First-principles data

Er2Pd6B (Fm-3m)
functional: DFT-PBEsol
full-QHA α_V/3 at 300 K (PBEsol): 11.0 10⁻⁶/K
degree of compensation of positive thermal expansion by NTE modes at T = 300 K, calculated with PBEsol: 0.0 %

rhombohedral BaPb2HfO6 (No. 146)
functional: a calculation of effective masses (r2SCAN on HSE06's structure, without spin-orbit coupling)
mean hole effective mass m_h*: 3.48 mₑ
DOS effective mass of electrons m_de: 1.01 mₑ
minimum directional electron effective mass: 0.47 mₑ
maximum directional electron effective mass: 0.51 mₑ
energy of the next band above the CBM at the same k-point, relative to the CBM: 2.12 eV
hole density-of-states effective mass: 10.09 mₑ

orthorhombic Ac2Au2ZnSn (No. 51)
functional: DFT (r2SCAN)
rigidity modulus: 27 GPa
elastic modulus (E): 70 GPa

tetragonal Pt4Al5Si3 (No. 111), wavelength: 585, thickness: 10
functional: PBEsol, from the optical spectrum
plasma frequency ω_p of the free electrons: 5.73 eV

rhombohedral Y2Cu2HgTe5 (No. 160)
functional: DFT (r2SCAN)
E_f: -0.87 eV per atom

B1 barium sulfide
functional: hybrid DFT (HSE06)
calculated electronic band gap: 3.14 eV
measured: band gap = 3.81 eV (NaCl type, single crystal, 2 K, indirect, X conduction band to Gamma valence band)

hexagonal YHS (No. 187), temperature: 300, bands: hse06, carriers: holes, doping: 19
functional: AMSET (r2SCAN's bands fitted to HSE06's, with spin-orbit coupling)
Seebeck coefficient calculated with AMSET at 300 K and a hole concentration of 10¹⁹ cm⁻³: 153 μV K⁻¹
maximum p-type power factor at 300 K from AMSET: 7.5 μW/(cm K²)
figure of merit zT at 300 K and optimal hole doping, using an assumed value of κ_l: 0.18

cubic perovskite AgNiF3 (No. 221)
functional: hybrid DFT (HSE06)
largest local moment: 1.74 μ_B
volume magnetization μ_0M: 0.00 T
E(lowest non-FM order) − E(FM): -72 meV per magnetic atom